fcc Pb was studied in LAK, where its conventional cell volume (4 atoms) equals 139.4 Å³.

Within CHGNet 0.3.0 (machine-learned potential), ilmenite LiNbO₃ is found to have a volume of the unit cell (hexagonal axes, 30 atoms) of 350.7 Å³ and a volume per atom of 11.69 Å³.

Within vdW-DF3-opt1, cubic Ir₂Si (No. 225) is found to have a cell volume V (12 atoms) of 177.6 Å³.

orthorhombic Cs₂PbBrI₃ (No. 71) was studied in HSE06 hybrid DFT, where its unit cell volume (14 atoms) equals 733.0 Å³.